Computed values

Calculations on Ba2Zn3F10 (C2/m, #12) with DFT (r2SCAN) yield a single-crystal elastic constant C11 of 139 GPa, a single-crystal elastic constant C12 of 57.5 GPa, a single-crystal elastic constant C13 of 55.9 GPa, a single-crystal elastic constant C22 of 118 GPa, a single-crystal elastic constant C23 of 61.0 GPa and a single-crystal elastic constant C33 of 93.7 GPa.
With DFT (r2SCAN), we obtain for BaIn2Al2 (I4/mmm, #139) a single-crystal elastic constant C11 of 79.4 GPa, a single-crystal elastic constant C12 of 31.4 GPa, a single-crystal elastic constant C13 of 27.7 GPa, a single-crystal elastic constant C33 of 101 GPa, a single-crystal elastic constant C44 of 37.3 GPa and a single-crystal elastic constant C66 of 30.7 GPa.